Calculated properties

## HfZr3N4 in Pm-3m, (100) surface
DFT (r2SCAN) results
surface energy: 1.61 J/m2

## (010) MgPb$_{2}$SSe$_{2}$ surface in Imm2, 8.8 Å film
DFT (LDA) results
remark: doubtful: it includes the strain energy of another functional's geometry
surface energy: 0.41 J/m2

## (110) CuBe$_{2}$GaSe$_{4}$ surface in I$\bar{4}$
r2SCAN+rVV10 results
surface energy: 1.04 J/m2

## Ti2VAl in Cmcm, (001) surface
DFT (r2SCAN) results
surface energy: 2.07 J/m2

## (041) SrAg$_{4}$Cd surface in Cmmm
DFT (r2SCAN) results
surface energy: 0.81 J/m2

## (111) InSn$_{2}$Br$_{5}$ surface in I4/mcm
r2SCAN+rVV10 results
surface energy: 0.25 J/m2

## (110) SrB$_{4}$S$_{7}$ surface in Pmn2$_{1}$
DFT (r2SCAN) results
surface energy: 0.47 J/m2

## BaRh2Sn2 in I4/mmm, (103) surface
DFT-PBEsol results
surface energy: 0.90 J/m2